Simulation summary

Formula	Space group	Case	Functional	Remark	Surface formation energy [J m-2]
C-type La2O3	-	(111) slab	r2SCAN	-	0.8
Ag7Te2Se2	Cm	(021) surface	r2SCAN	-	0.1
B1 ScP	-	(100) slab	r2SCAN	-	0.8
hcp Ru	P63/mmc, No. 194	(10-11) slab, terminated by Ru over Ru	r2SCAN	-	3.2
tetragonal YMn2Si2	I4/mmm, No. 139	(103) slab	r2SCAN	-	1.5
orthorhombic Ca2AlVO5	Ima2, No. 46	(301) slab	r2SCAN	-	1.5
orthorhombic La3Al2Sn2	Immm, No. 71	(100) slab, t_film = 6.6 Å	HSEsol	doubtful: it includes the strain energy of another functional's geometry	1.2
hexagonal CaPt6B2	P6/mmm, No. 191	(10-11) slab, t_film = 14.4 Å	SG4	doubtful: it includes the strain energy of another functional's geometry	1.9
orthorhombic InGaN2	Pmc21, No. 26	(120) slab	r2SCAN	-	1.6
cubic ZrW2	Fd-3m, No. 227	(100) slab, terminated by half a layer of W over Zr	r2SCAN	-	3.3
Tb2RuB6	Pbam	(041) surface, ending in B over 2 B	r2SCAN	-	2.3
powellite (CaMoO4)	-	(001) slab	r2SCAN	-	0.6
orthorhombic BiGe4Te5	Immm, No. 71	(001) slab, terminated by half a layer of BiTe over Ge	r²SCAN+rVV10	-	0.5
Ta5Mn4Ru	P4/mmm	(105) surface, no spin	r2SCAN	-	3.1
HfZrO4	P4/nbm, No. 125	(211) slab, terminated by O (out of HfZrO2) over half a layer of O, half a layer of O, HfZrO (out of HfZrO2) and HfZrO2	r2SCAN	-	1.3
monoclinic CsIO3	P21/m, No. 11	(011) slab	r2SCAN	-	0.1
rhombohedral V3Ru4Si	R-3m, No. 166	(02-21) slab	r2SCAN	-	2.7
SiB5CP5	P3m1	(01-18) surface	r²SCAN+rVV10	may be polar	2.3
orthorhombic BiAsSe	Pnma, No. 62	(110) slab, t_film = 5.2 Å	mBEEF	doubtful: it includes the strain energy of another functional's geometry	0.2
PbMg8Si7F48	P1	(101) surface	r2SCAN	may be polar	0.6
orthorhombic CoFe2Te3	Imm2, No. 44	(130) slab	r2SCAN	may be polar	0.6
K2TiF6	P-3m1	(10-12) surface	r²SCAN+U+rVV10	-	0.3
NiIn4Sn4	Cmmm	(130) surface, no spin	r²SCAN+rVV10	perhaps lowered by a distortion	0.5
trigonal Ni2Se3	P-31c, No. 163	(10-13) slab	r2SCAN	-	0.5
orthorhombic Ru2PtGa4	Amm2, No. 38	(001) slab	r2SCAN	-	1.1
Pd8AgGa2	C2/m	(110) surface, 3.8 Å film	r2SCAN	-	1.6
monoclinic BaCaGaF7	P2/c, No. 13	(001) slab, terminated by 3 F over Ba	r2SCAN	-	0.3
tetragonal Fe5B3	I4/mcm, No. 140	(101) slab, terminated by half a layer of B over Fe, B and Fe	r2SCAN	-	2.8
orthorhombic Mn3Pd5	Cmmm, No. 65	(001) slab	r2SCAN	-	1.7
orthorhombic CsRbPdSe2	Imm2, No. 44	(100) slab, t_film = 15.3 Å	PET-OMat-S+D3(BJ) (machine-learned potential)	-	0.8